Simulation summary

Zr4CSb2N in P-3m1, no. 164 / r2SCAN meta-GGA / small-sphere absorption in water over the 400–700 nm range: 16 μm²/μm³ / small-sphere absorption in water over the 700–1350 nm range: 5.3 μm²/μm³
Fe2CoSn in F-43m, no. 216 / r2SCAN meta-GGA / small-sphere absorption in water over the 400–700 nm range: 20 μm²/μm³ / small-sphere absorption in water over the 700–1350 nm range: 6.3 μm²/μm³
Sc3TiRu4 in P4/mmm, no. 123 / r2SCAN meta-GGA / small-sphere absorption in water over the 400–700 nm range: 11 μm²/μm³ / small-sphere absorption in water over the 700–1350 nm range: 8.6 μm²/μm³
Y2Ge3 in P4/mbm / r2SCAN meta-GGA / small-sphere absorption in water over the 400–700 nm range: 14 μm²/μm³ / small-sphere absorption in water over the 700–1350 nm range: 4.9 μm²/μm³
Nb5Mo4 in I4/mmm, no. 139 / r2SCAN meta-GGA / small-sphere absorption in water over the 400–700 nm range: 11 μm²/μm³ / small-sphere absorption in water over the 700–1350 nm range: 3.8 μm²/μm³
BaAl5 in P6/mmm, no. 191 / r2SCAN meta-GGA / small-sphere absorption in water over the 400–700 nm range: 9.3 μm²/μm³ / small-sphere absorption in water over the 700–1350 nm range: 4.0 μm²/μm³
VFe2 in I4/mmm, no. 139 / r2SCAN meta-GGA / small-sphere absorption in water over the 400–700 nm range: 9.1 μm²/μm³ / small-sphere absorption in water over the 700–1350 nm range: 5.0 μm²/μm³
Nb2Fe3Rh in P6_3/mmc, no. 194 / r2SCAN meta-GGA / small-sphere absorption in water over the 400–700 nm range: 11 μm²/μm³ / small-sphere absorption in water over the 700–1350 nm range: 3.5 μm²/μm³
Sc2PtAg in P4/mmm, no. 123 / r2SCAN meta-GGA / small-sphere absorption in water over the 400–700 nm range: 30 μm²/μm³ / small-sphere absorption in water over the 700–1350 nm range: 7.6 μm²/μm³
β-WB in Cmcm / r2SCAN meta-GGA / small-sphere absorption in water over the 400–700 nm range: 14 μm²/μm³ / small-sphere absorption in water over the 700–1350 nm range: 4.0 μm²/μm³
TiNb6Rh2 in C2/m / r2SCAN meta-GGA / small-sphere absorption in water over the 400–700 nm range: 11 μm²/μm³ / small-sphere absorption in water over the 700–1350 nm range: 2.8 μm²/μm³
ScZr2Zn5 in I4/mmm, no. 139 / r2SCAN meta-GGA / small-sphere absorption in water over the 400–700 nm range: 12 μm²/μm³ / small-sphere absorption in water over the 700–1350 nm range: 5.6 μm²/μm³
ScGa in Cmmm, no. 65 / r2SCAN meta-GGA / small-sphere absorption in water over the 400–700 nm range: 13 μm²/μm³ / small-sphere absorption in water over the 700–1350 nm range: 6.7 μm²/μm³
FeNi2GaN in P4/mmm / r2SCAN meta-GGA / small-sphere absorption in water over the 400–700 nm range: 12 μm²/μm³ / small-sphere absorption in water over the 700–1350 nm range: 5.8 μm²/μm³
Mg3Ir3Ga2 in Immm, no. 71 / r2SCAN meta-GGA / small-sphere absorption in water over the 400–700 nm range: 19 μm²/μm³ / small-sphere absorption in water over the 700–1350 nm range: 5.3 μm²/μm³
PrMg2Cu9 in P6_3/mmc, no. 194 / r2SCAN meta-GGA / small-sphere absorption in water over the 400–700 nm range: 22 μm²/μm³ / small-sphere absorption in water over the 700–1350 nm range: 2.3 μm²/μm³
ordered Hf0.5Zr1.5BiAs in P3m1, no. 156 / r2SCAN meta-GGA / small-sphere absorption in water over the 400–700 nm range: 12 μm²/μm³ / small-sphere absorption in water over the 700–1350 nm range: 6.0 μm²/μm³
CaRh2Sn in Fm-3m, no. 225 / r2SCAN meta-GGA / small-sphere absorption in water over the 400–700 nm range: 15 μm²/μm³ / small-sphere absorption in water over the 700–1350 nm range: 6.0 μm²/μm³
SrPt2Al9 in I4_1/amd, no. 141 / r2SCAN meta-GGA / small-sphere absorption in water over the 400–700 nm range: 11 μm²/μm³ / small-sphere absorption in water over the 700–1350 nm range: 2.9 μm²/μm³
HfTa5Mo6 in Immm, no. 71 / r2SCAN meta-GGA / small-sphere absorption in water over the 400–700 nm range: 14 μm²/μm³ / small-sphere absorption in water over the 700–1350 nm range: 4.0 μm²/μm³
HfRhIrCu in Pmmm, no. 47 / r2SCAN meta-GGA / small-sphere absorption in water over the 400–700 nm range: 8.5 μm²/μm³ / small-sphere absorption in water over the 700–1350 nm range: 4.6 μm²/μm³
ZrPtCuZn in F-43m, no. 216 / r2SCAN meta-GGA / small-sphere absorption in water over the 400–700 nm range: 15 μm²/μm³ / small-sphere absorption in water over the 700–1350 nm range: 7.0 μm²/μm³
BaZn2Al2 in I4/mmm, no. 139 / r2SCAN meta-GGA / small-sphere absorption in water over the 400–700 nm range: 15 μm²/μm³ / small-sphere absorption in water over the 700–1350 nm range: 6.1 μm²/μm³
Hf2Zn2C in R-3m, no. 166 / r2SCAN meta-GGA / small-sphere absorption in water over the 400–700 nm range: 14 μm²/μm³ / small-sphere absorption in water over the 700–1350 nm range: 2.6 μm²/μm³